Calculated properties

rhombohedral iron cobalt silicide (Fe3CoSi4) (R3, no. 146) by hybrid DFT (HSE06) => net magnetic moment 0.6 μB/atom